ordered Sc<sub>0.5</sub>Al<sub>0.5</sub>N [P4/nmm] was studied in DFT-LDA (remark: doubtful: the gap is so narrow that the bands may be crossed or inverted), where its theoretical smallest direct gap equals 0.066 eV.

Al<sub>6</sub>P<sub>5</sub>As [C222] (at 1 GPa) was studied in DFT-LDA, where its theoretical smallest direct gap equals 1.435 eV.

Within PBE0-1/3, ordered NaIn<sub>0.5</sub>Ga<sub>0.5</sub>Se<sub>2</sub> [I-4] (at 1 GPa) is found to have a theoretical smallest direct gap of 3.866 eV.

Within DFT (PBEsol), BaAs<sub>2</sub>P [C2/m] is found to have a theoretical smallest direct gap of 0.678 eV.

Within DFT (PBEsol), Ag2AlGaO4 [R-3m] is found to have a theoretical smallest direct gap of 2.272 eV.

CaO<sub>2</sub> [Cmcm] (on the lattice of SrO2) was studied in DD-r2SCANH, where its theoretical smallest direct gap equals 6.981 eV.

Cu2HgGeS2Te2 [Fmm2] (+1.6% biaxial strain in the (010) plane) was studied in HSE06 hybrid DFT (remark: doubtful), where its theoretical smallest direct gap equals 0.607 eV.

A (001) slab of WTiO<sub>4</sub> [P2<sub>1</sub>] (5.1 Å film) was studied in HSE06 hybrid DFT, where its theoretical smallest direct gap equals 1.361 eV.